CaO4Pd3 (Pm-3n) / DFT (r2SCAN) / reflectance (450 nm): 33 % / reflectance (550 nm): 31 % / reflectance (633 nm): 47 % / reflectance (650 nm): 49 %
Sc2Co2Sn (Immm) / DFT (r2SCAN) / reflectance (450 nm): 51 % / reflectance (550 nm): 51 % / reflectance (633 nm): 52 % / reflectance (650 nm): 53 %